| formula | space group | theory | result |
|---|---|---|---|
| Zr6PtZn | I4/mmm | r²SCAN | Drude plasma energy ħΩ_p 2.86 eV; rms electron group velocity at EF 3.11 ×10⁵ m/s; resistivity–mean free path product (ρλ) 20.5 ×10⁻¹⁶ Ω m²; ħω_p,min 2.64 eV; max. plasma freq. 2.96 eV; resistivity scaling figure of merit ρλ for the best axis 18.9 ×10⁻¹⁶ Ω m² |
| ScPd₆Ag | P4/mmm | r²SCAN | Drude plasma energy ħΩ_p 4.62 eV; rms electron group velocity at EF 3.99 ×10⁵ m/s; resistivity–mean free path product (ρλ) 11.4 ×10⁻¹⁶ Ω m²; ħω_p,min 4.16 eV; max. plasma freq. 4.83 eV; resistivity scaling figure of merit ρλ for the best axis 10.9 ×10⁻¹⁶ Ω m² |
| HfTi2NiPd3As4 | Pm | r²SCAN | Drude plasma energy ħΩ_p 0.96 eV; rms electron group velocity at EF 2.19 ×10⁵ m/s; resistivity–mean free path product (ρλ) 127 ×10⁻¹⁶ Ω m²; ħω_p,min 0.73 eV; max. plasma freq. 1.12 eV; resistivity scaling figure of merit ρλ for the best axis 93.2 ×10⁻¹⁶ Ω m² |
| W₂CoRh | P4/mmm | r²SCAN | Drude plasma energy ħΩ_p 5.86 eV; rms electron group velocity at EF 6.32 ×10⁵ m/s; resistivity–mean free path product (ρλ) 9.67 ×10⁻¹⁶ Ω m²; ħω_p,min 4.34 eV; max. plasma freq. 6.49 eV; resistivity scaling figure of merit ρλ for the best axis 8.22 ×10⁻¹⁶ Ω m² |
| ordered PdIn₀.₅Ga₂.₅ | Immm | r²SCAN | Drude plasma energy ħΩ_p 6.39 eV; rms electron group velocity at EF 9.14 ×10⁵ m/s; resistivity–mean free path product (ρλ) 11.5 ×10⁻¹⁶ Ω m²; ħω_p,min 4.55 eV; max. plasma freq. 7.32 eV; resistivity scaling figure of merit ρλ for the best axis 8.90 ×10⁻¹⁶ Ω m² |
| CrGe | P2₁3 | r²SCAN | Drude plasma energy ħΩ_p 2.04 eV; rms electron group velocity at EF 2.56 ×10⁵ m/s; resistivity–mean free path product (ρλ) 36.8 ×10⁻¹⁶ Ω m² |
| La₂MnFeSi₄ | Amm2 | r²SCAN | Drude plasma energy ħΩ_p 1.69 eV; rms electron group velocity at EF 2.29 ×10⁵ m/s; resistivity–mean free path product (ρλ) 46.1 ×10⁻¹⁶ Ω m²; ħω_p,min 1.23 eV; max. plasma freq. 2.15 eV; resistivity scaling figure of merit ρλ for the best axis 30.5 ×10⁻¹⁶ Ω m² |
| TaNb₂Si₂ | P4/mbm | r²SCAN | Drude plasma energy ħΩ_p 4.08 eV; rms electron group velocity at EF 4.09 ×10⁵ m/s; resistivity–mean free path product (ρλ) 13.4 ×10⁻¹⁶ Ω m²; ħω_p,min 3.26 eV; max. plasma freq. 4.43 eV; resistivity scaling figure of merit ρλ for the best axis 12.1 ×10⁻¹⁶ Ω m² |
| Pd3Ag2Al | Cmmm | r²SCAN | Drude plasma energy ħΩ_p 5.54 eV; rms electron group velocity at EF 8.61 ×10⁵ m/s; resistivity–mean free path product (ρλ) 14.6 ×10⁻¹⁶ Ω m²; ħω_p,min 4.52 eV; max. plasma freq. 6.44 eV; resistivity scaling figure of merit ρλ for the best axis 11.3 ×10⁻¹⁶ Ω m² |
| Y4ZnSn3 | Pmm2 | r²SCAN | Drude plasma energy ħΩ_p 2.55 eV; rms electron group velocity at EF 3.27 ×10⁵ m/s; resistivity–mean free path product (ρλ) 27.0 ×10⁻¹⁶ Ω m²; ħω_p,min 1.61 eV; max. plasma freq. 3.33 eV; resistivity scaling figure of merit ρλ for the best axis 16.4 ×10⁻¹⁶ Ω m² |
| MgHf2CoIr2Al2 | P-4m2 | r²SCAN | Drude plasma energy ħΩ_p 2.68 eV; rms electron group velocity at EF 3.42 ×10⁵ m/s; resistivity–mean free path product (ρλ) 25.0 ×10⁻¹⁶ Ω m²; ħω_p,min 2.55 eV; max. plasma freq. 2.74 eV; resistivity scaling figure of merit ρλ for the best axis 23.2 ×10⁻¹⁶ Ω m² |
| Pd₄Pt₄Cu | I4/mmm | r²SCAN | Drude plasma energy ħΩ_p 5.49 eV; rms electron group velocity at EF 3.61 ×10⁵ m/s; resistivity–mean free path product (ρλ) 7.01 ×10⁻¹⁶ Ω m²; ħω_p,min 5.43 eV; max. plasma freq. 5.51 eV; resistivity scaling figure of merit ρλ for the best axis 6.95 ×10⁻¹⁶ Ω m² |
| Sc₆CN₂ | C2/m | r²SCAN | Drude plasma energy ħΩ_p 2.84 eV; rms electron group velocity at EF 3.12 ×10⁵ m/s; resistivity–mean free path product (ρλ) 19.6 ×10⁻¹⁶ Ω m²; ħω_p,min 1.44 eV; max. plasma freq. 3.67 eV; resistivity scaling figure of merit ρλ for the best axis 11.8 ×10⁻¹⁶ Ω m² |
| RbAmTe4 | P4/nbm | r2SCAN+rVV10 | Drude plasma energy ħΩ_p 1.55 eV; rms electron group velocity at EF 2.56 ×10⁵ m/s; resistivity–mean free path product (ρλ) 69.6 ×10⁻¹⁶ Ω m²; ħω_p,min 0.14 eV; max. plasma freq. 1.89 eV; resistivity scaling figure of merit ρλ for the best axis 47.2 ×10⁻¹⁶ Ω m² |
| CoO₂ | Pnnm | r2SCAN+U | Drude plasma energy ħΩ_p 0.54 eV; rms electron group velocity at EF 2.25 ×10⁵ m/s; resistivity–mean free path product (ρλ) 397 ×10⁻¹⁶ Ω m²; ħω_p,min 0.34 eV; max. plasma freq. 0.80 eV; resistivity scaling figure of merit ρλ for the best axis 201 ×10⁻¹⁶ Ω m² |
| Ca3Rh2Ge2 | Pbcm | r²SCAN | Drude plasma energy ħΩ_p 1.83 eV; rms electron group velocity at EF 2.83 ×10⁵ m/s; resistivity–mean free path product (ρλ) 45.5 ×10⁻¹⁶ Ω m²; ħω_p,min 1.05 eV; max. plasma freq. 2.24 eV; resistivity scaling figure of merit ρλ for the best axis 33.9 ×10⁻¹⁶ Ω m² |